According to r2SCAN+U, Mg5 O6 V1 (space group #123) has a largest atomic moment of 2.16 μB, a magnetisation of 0.00 T and a lead of parallel spins over the best other order of -211 meV per magnetic atom. According to DFT (r2SCAN), Co1 Ru3 Y2 (space group #166) has a largest atomic moment of 1.60 μB, a magnetisation of 0.09 T, a size of the spin polarisation at Fermi level of 29 % and a lead of parallel spins over the best other order of 29 meV per magnetic atom.